DFT results

| Formula | Symmetry | System | Theory | Remark | Result | expt. |
|---|---|---|---|---|---|---|
| Pb2Ca2IBr7 | Cm | - | PET-OMat-S+D3(BJ) (machine-learned potential) | - | lowest optical phonon frequency at Γ (imaginary shown as negative) 20.29 cm-1 | - |
| Ca7SnN6 | Ibam | - | HSE06 | - | calculated band gap Eg 2.09 eV | - |
| Ca2IrH5 | I4mm | - | r²SCAN | - | reciprocal of the direction-averaged inverse hole effective mass 1.021 m₀ | - |
| P3121 Se(10-10) on P3221 SiO2(10-10) | - | - | r2SCAN+rVV10 | - | W_sep 0.470 J/m2; minimum atom–atom distance between film and substrate 1.93 Å; interface dipole -1.66 eV | - |
| anhydrite-type NaClO4 | - | - | r²SCAN | - | r.m.s. amplitude of vibration of oxygen parallel to the a axis at 298 K 0.174 Å; rms vibrational amplitude of O in the b direction at 298 K 0.153 Å; rms vibrational amplitude of oxygen in the c direction at 298 K 0.176 Å | - |
| Cs2AgPuCl6 | Fm-3m | - | r2SCAN+rVV10 | - | hull distance 1 meV per atom; cohesive energy 3.75 eV per atom; ρ_calc 4.43 g/cc; formation energy per atom including spin-orbit coupling -2.107 eV per atom | - |
| WS1.879Te0.121 | R3m | random substitutional alloy | HSE06 | - | calculated band-gap energy (incl. SOC) 1.48 eV; calculated minimum direct band gap over the sampled k-points 2.22 eV; calculated bowing parameter b of the energy gap -0.22 eV | - |
| zinc-blende MgSe | F-43m | at 1 GPa | r²SCAN | - | a-axis lattice constant 5.901 Å; ρ_calc 3.338 g/cc; ⟨dNN⟩ 2.555 Å; minimum first-shell distance around Mg 2.555 Å; d_max from Mg to its first coordination shell 2.555 Å; volumetric strain -1.889 % | MgSe (cubic) at ambient pressure: density 4.2 g/cm³ |
| Zr2V3Ir | P63/mmc | neutral antisite vanadium on the Ir sublattice, periodic cell with 36 atoms | v2-sregTM | - | mean density of states in a window of roughly ±0.4 eV centred on EF 1.139 states/eV per atom | - |
| BaAgI3 | C2/m | neutral Ba-site vacancy, periodic cell with 30 atoms | r²SCAN | doubtful: the moment doesn't fit the electron count, so bands are partly filled on this k-mesh | total magnetic moment per cell 1.258 μB; maximum spin magnetic moment on a single atom 0.223 μB | - |
| La2CuGa7 | P4mm | - | r²SCAN | - | lightness in the CIE L*a*b* color space 82; a* 0.00; b* 1; CIELAB chroma C* 1 | - |
| YScAlN3 | P3m1 | +2.4% uniaxial strain along [1-100], other dimensions held | r²SCAN | - | energy relative to the unstrained structure 7.009 meV per atom; applied uniaxial stress (σ > 0 for tension) 8.336 GPa | - |